Computed values

Crystal  Symmetry  Functional  DOS(E$_F$) [per eV per atom]
ordered Ba$_{0.3}$Sr$_{0.6}$Ca$_{0.1}$  P2$_1$/m  r2SCAN meta-GGA  0.46